Computed values

hexagonal Mn₄BiAs₂ in P6₃/mmc; r2SCAN with spin-orbit coupling, self-consistent; self-consistent anisotropy constant K in r2SCAN -8.32 MJ/m³; self-consistent anisotropy energy per magnetic atom in r2SCAN -1.823 meV